Compound, Space group, Case, Method, Transition level above valence band (+3/+2) [eV], Transition level below conduction band (+3/+2) [eV], Transition level above valence band (0/-1) [eV], Transition level below conduction band (0/-1) [eV]
monoclinic YAl3N4, Cm, "C(N), Wyck. 2a, frac. coords. 0.57 0 0.27", DFT-HSE06, 1.34, 2.39, 2.12, 1.62